[r²SCAN with HSE06 band edges] monoclinic Bi5O7(NO3) in P21/c, No. 14, vacancy on the bismuth sublattice, Wyckoff position 4e at (0.3, 0.56, 0.41), chemical potentials fixed by the host's decomposition products: defect formation energy at the valence band maximum (q = -3) = 7.67 eV
[r²SCAN+rVV10 with HSE06 band edges] trigonal BiGeTe3 in P-31m, No. 162, iodine at the tellurium position, at the defect's most favorable μ limit: defect formation energy at the valence band maximum (q = +1) = 0.71 eV, defect formation energy at the valence band maximum (q = 0) = 1.43 eV, defect formation energy at the valence band maximum (q = -1) = 1.79 eV
[r²SCAN with HSE06 band edges] wurtz-stannite Cu2CdSiS4, nitrogen at the sulfur position, 2a site at x = 0, y = 0.71, z = 0.34, growth conditions giving the lowest defect formation energy (remark: further charges may be stable): defect formation energy at the valence band maximum (q = 0) = 2.58 eV, defect formation energy at the valence band maximum (q = -1) = 3.23 eV
[r²SCAN with HSE06 band edges] trigonal Sr3Al3Ge2SbO14 in P321, No. 150, vacancy on the aluminum sublattice, at the defect's most favorable μ limit: defect formation energy at the valence band maximum (q = +3) = 1.96 eV, defect formation energy at the valence band maximum (q = +2) = 2.54 eV, defect formation energy at the valence band maximum (q = +1) = 3.97 eV, defect formation energy at the valence band maximum (q = 0) = 6.57 eV, defect formation energy at the valence band maximum (q = -1) = 8.36 eV, defect formation energy at the valence band maximum (q = -2) = 10.19 eV